Simulation summary

Rb2PdF6 in Fm-3m by r²SCAN → first moment of the normalized rubidium partial phonon density of states 77 cm-1, first moment of the normalized palladium partial phonon density of states 273 cm-1, first moment of the normalized fluorine partial phonon density of states 296 cm-1
Yb3P6O6N8 in P-3 by r²SCAN → first moment of the normalized ytterbium partial phonon density of states 65 cm-1, first moment of the normalized phosphorus partial phonon density of states 601 cm-1, first moment of the normalized oxygen partial phonon density of states 486 cm-1, first moment of the normalized nitrogen partial phonon density of states 675 cm-1
rocksalt rubidium hydride by r2SCAN+rVV10 → first moment of the normalized rubidium partial phonon density of states 64 cm-1, first moment of the normalized hydrogen partial phonon density of states 580 cm-1
CuHg2GaTe4 in I-42m by r2SCAN+rVV10 → DOS-weighted average phonon frequency ω_av 107 cm-1, θ_D (from mean phonon frequency) 205 K, widest phononic band gap 16 cm-1, E_ZPE 19.9 meV/atom, specific heat capacity at constant volume c_V (T = 298 K) 0.186 J g⁻¹ K⁻¹